Computed values

Formula  Symmetry  Method  Remark  Result
In2O6W  P21212, orthorhombic  r²SCAN  -  volume of the unit cell 222.3 Å³; number of formula units Z 2
GeHo2Ni3  R-3m, rhombohedral  r²SCAN  -  unit cell volume (hexagonal axes) 279.5 Å³; number of atoms in the cell 18; volume per atom 15.53 Å³
AsBaIrO6  P312, trigonal  MACE-MPA-0+D3(BJ) (machine-learned potential)  -  conventional cell volume 132.5 Å³; number of formula units Z 1
RhTa  P21/m, monoclinic  r2SCAN+SOC  -  cell volume V (4 atoms) 63.20 Å³; volume per atom 15.80 Å³
Na  P63/mmc  EAM (force field)  -  unit cell volume 86.43 Å³; number of atoms in the cell 2
ILaTl  P-3m1, trigonal  HSE06+D3  -  unit cell volume (Z = 2) 224.1 Å³
CdGeN2  P21/c, monoclinic  PBE  -  unit cell volume (16 atoms) 231.2 Å³; volume per atom 14.45 Å³
BiSSbTe2  Cm, monoclinic  PET-OMat-S (machine-learned potential)  doubtful: it relaxed to a cell whose proportions differ from the given one's by over 8%  volume of the unit cell (Z = 4) 650.2 Å³
CuSr  Cmcm, orthorhombic  PBEsol  -  volume of the unit cell (8 atoms) 215.9 Å³
Cu3Au-type Pt3Ti  -  HSE06  -  volume of the conventional unit cell (4 atoms) 59.74 Å³; volume per atom 14.94 Å³
Si2Ta2TiZr  Amm2, orthorhombic  r²SCAN  -  cell volume V (12 atoms) 202.9 Å³
ZrMn2Fe6  I41/amd  r²SCAN  -  cell volume V (36 atoms) 488.5 Å³
YTiF6  Immm  r2SCAN+U  -  cell volume 285.8 Å³; number of atoms in the cell 16; volume per atom 17.86 Å³
half-Heusler LuPtBi  F-43m  PBEsol  -  volume of the unit cell 284.6 Å³; number of atoms in the cell 12; volume per atom 23.71 Å³
Ni3Ti-type Pd3Zr  -  r²SCAN  -  unit-cell volume (Z = 4) 256.0 Å³; volume per atom 16.00 Å³
B3Na3O9Pm2  Amm2, orthorhombic  r²SCAN  -  conventional cell volume (Z = 2) 399.2 Å³; volume per atom 11.74 Å³
MoWV4  F-43m  PBEsol  -  volume of the conventional unit cell 332.2 Å³; number of formula units Z 4
ordered In0.2Al0.8As  P21, monoclinic  r2SCAN+rVV10  -  unit-cell volume (20 atoms) 473.2 Å³
Pb4SnTe5  R-3m, rhombohedral  r²SCAN  -  unit-cell volume (hexagonal axes) 1031 Å³; number of atoms in the cell 30; volume per atom 34.38 Å³
Cd4Hg2Se3Te3  P3m1, trigonal  r2SCAN+D3(BJ)  -  volume of the unit cell (Z = 1) 379.0 Å³
N2W  R-3m, rhombohedral  optB86b-vdW  -  unit cell volume (hexagonal axes) 88.62 Å³; number of formula units Z 3; volume per atom 9.847 Å³
Cu3Au-type Ir3Ta  -  optB88-vdW  -  unit-cell volume 60.80 Å³; number of formula units Z 1; volume per atom 15.20 Å³
AlCs2Te4V  C2, monoclinic  r2SCAN+rVV10  -  volume of the unit cell 640.3 Å³; number of atoms in the cell 16
Al4La2Pd3Pt  P-4m2, tetragonal  r²SCAN  -  conventional cell volume 196.7 Å³; number of atoms in the cell 10